Crystal & Symmetry & Case & Method & Remark & Result & measured \\
\hline
Fe2TiO4 & Imma & - & DFT (PBE) & - & net magnetic moment μ 0.02 μB per atom & Fe2TiO4 (ulvöspinel, Fd-3m): saturation moment per atom 0.029 μB (in a saturating field, approximate; weak net moment of a nominal antiferromagnet) \\
Li3VO4·8H2O & Pc, no. 7 & - & r2SCAN+rVV10 shifted to the HSE06 gap & - & static refractive index n(0) 1.57; ε_∞ 2.45; n at 589 nm 1.59; long-wavelength birefringence 0.012; Δn at 589 nm 0.012; Abbe number (ν_d) 40 & - \\
BaLa2Sc2O7 & P42/mnm, no. 136 & V(O), site 8j at 0.3 0.3 0.29 & DD-RSH-CAM & further charges may be stable & ε(+2/+1) − E_v 3.83 eV; E_c − ε(+2/+1) 2.73 eV; ε(+1/0) − E_v 4.80 eV; E_c − ε(+1/0) 1.75 eV & - \\
HfMo2/Si(111) stack & - & - & r2SCAN with HSE06 band edges & this method failed its lab check & Φ_Bn 0.34 eV; Φ_Bp 0.78 eV & - \\
NaTlPb2Br6 & R3, no. 146 & - & r2SCAN+rVV10 & - & Bader partial charge averaged over Na sites 0.88 e; Bader partial charge averaged over Tl sites 0.69 e; Bader partial charge averaged over Pb sites 1.22 e; Bader partial charge averaged over Br sites -0.67 e & - \\
CoMoN2 & P63/mmc, no. 194 & - & r2SCAN meta-GGA & - & compression modulus 279 GPa & - \\
PtB & I4/mmm, no. 139 & - & HSE06 hybrid DFT & - & density of states within about 0.4 eV of the Fermi energy 0.076 states/eV per atom & - \\
Na3BeAlSi2O8 & P21212, no. 18 & - & r2SCAN meta-GGA & - & static dielectric constant ε_0 5.7 & - \\
Fe4Rh5 & I4/mmm, no. 139 & - & r2SCAN meta-GGA & - & interband imaginary permittivity ε″ at 3 eV 16; interband imaginary permittivity ε″ at 5 eV 6.4 & - \\
base-centered orthorhombic (BCO) NiTi & - & - & r2SCAN meta-GGA & without LO-TO splitting & ω_max(Γ) 256 cm^-1 & - \\
Pd6In2Sb & P-62m & - & r2SCAN meta-GGA & - & intraband plasma frequency 4.88 eV; r.m.s. Fermi speed 6.75 ×10⁵ m/s; figure of merit ρ_0λ 15.1 ×10⁻¹⁶ Ω m²; min. plasma freq. 4.75 eV; largest intraband plasma frequency 5.12 eV; figure of merit ρλ along the optimal transport axis 12.6 ×10⁻¹⁶ Ω m² & - \\
HfPd2Cu & P4/mmm, no. 123 & - & DFT (PBEsol) & - & mean atomic volume 15.2 Å3/atom & - \\